Simulation summary

According to r2SCAN, Hf4ZrN5 in R-3m has a unit cell volume (hexagonal axes, 30 atoms) of 355.8 Å³ and a volume per atom of 11.86 Å³.

According to r2SCAN, monoclinic NaPbMgInSe$_{4}$ in P2/m, No. 10 has a unit cell volume (Z = 1) of 195.3 Å³ and a volume per atom of 24.41 Å³.

At the MACE-MPA-0 (machine-learned potential) level, tetragonal ordered WRuGe$_{0.5}$Si$_{3.5}$ in P4mm, No. 99 shows a unit cell volume of 162.0 Å³ and a number of atoms in the cell of 12.

According to MACE-MPA-0 (machine-learned potential), orthorhombic SnWO$_{5}$ in Amm2, No. 38 has a unit cell volume of 202.9 Å³ and a number of formula units Z of 2.

At the BEEF-vdW level, triclinic W$_{8}$NbMo in P-1, No. 2 shows a unit cell volume of 163.2 Å³, a number of atoms in the cell of 10 and a volume per atom of 16.32 Å³.

At the PET-OMAD-S (machine-learned potential) level, Ta3VW4 in P4/mmm shows a unit cell volume of 127.7 Å³ and a number of formula units Z of 1.

According to r2SCAN, tetragonal magnesium sulphide in P4$_{2}$/mnm, No. 136 has a unit cell volume of 188.2 Å³ and a number of formula units Z of 4.

According to PBEsol, cubic Co$_{11}$PbSi$_{4}$ in Pm-3m, No. 221 has a unit cell volume of 179.0 Å³, a number of atoms in the cell of 16 and a volume per atom of 11.19 Å³.